Computed values

delafossite ScCuO2 in R-3m
functional: r2SCAN
unit cell volume (hexagonal axes): 152.5 Å³
number of atoms in the cell: 12

IrSbS in P2_1/c
functional: r2SCAN
unit cell volume (12 atoms): 231.5 Å³

In2BPAs2 in Pm
functional: PET-OMAD-S (machine-learned potential)
unit cell volume: 262.5 Å³
number of atoms in the cell: 12

Sm2CoGa8 in P4/mmm
functional: r2SCAN
unit cell volume: 201.4 Å³
number of atoms in the cell: 11
volume per atom: 18.31 Å³